First-principles data

| Crystal | Space group | System | Method | Result |
|---|---|---|---|---|
| Sr2ScGaO5 | Ima2, No. 46 | Ga_Sc | r²SCAN with HSE06 band edges | transition level above valence band (+1/0) 0.61 eV; transition level below conduction band (+1/0) 3.89 eV |
| Pt2AgGa | P4/mmm | - | DFT-r2SCAN | formation energy -0.43 eV/atom |